Crystal, Symmetry, Case, Functional, Computed Eg [eV]
monoclinic Cu2HfScSi2, P21/m, +2.4% biaxial strain in the (100) plane, DFT-r2SCAN, 0.00